Simulation summary

| Formula | Symmetry | Functional | g(E_F) [per eV per atom] |
|---|---|---|---|
| AgZr₄Se₈ | R3̄m, #166 | r2SCAN+rVV10 | 0.38 |
| Mg₂MnRh₅B₂ | P4/mbm, #127 | r²SCAN | 0.35 |
| SrLa2MgRu | P4/mmm | r²SCAN | 0.64 |
| CoNi₄Zn | P4/mmm, #123 | r²SCAN | 0.77 |
| CaZrP | P4/nmm, #129 | r²SCAN | 0.26 |
| CaAl₁₂ | I4/mmm, #139 | r²SCAN | 0.39 |
| SrNiRhSi₂ | I4̄m2, #119 | r²SCAN | 0.65 |
| Sr₂Pt₂In | C2/c, #15 | r²SCAN | 0.35 |
| La2Au2In3 | C2/m | r²SCAN | 0.66 |
| MgGaSn | I4mm, #107 | r²SCAN | 0.41 |
| Y3Rh4In4 | Immm | r²SCAN | 0.50 |
| Y₄GeSbTe₂ | P2/m, #10 | r2SCAN+rVV10 | 0.25 |
| Zr6CoRh | I4/mmm | r²SCAN | 0.68 |
| Zr₂Ni₂Sn | Cmmm, #65 | r²SCAN | 0.54 |
| Ca₂LaAg₉ | R3̄m, #166 | r²SCAN | 0.53 |
| Ti₂PdSn | I4/mmm, #139 | r²SCAN | 0.68 |
| SrMg3In4 | P4/mmm | r²SCAN | 0.33 |
| LuCu4Al8 | I4/mmm | r²SCAN | 0.26 |
| YMgRh₄Al₂ | P4/mmm, #123 | r²SCAN | 0.23 |
| BaIr₂Ge₂ | Fddd, #70 | r²SCAN | 0.41 |
| PdCuZn₆ | R3̄m, #166 | r²SCAN | 0.22 |
| ThCr2Si2-type SmCo₂Si₂ | - | r²SCAN | 0.46 |
| La₂RuAuN | P4/mmm, #123 | r²SCAN | 0.40 |
| YScMg2Ag4 | R-3m | r²SCAN | 0.63 |